Computed values

## SrAuScS3 (P21/m)
HSE results
calculated Eg: 0.0 eV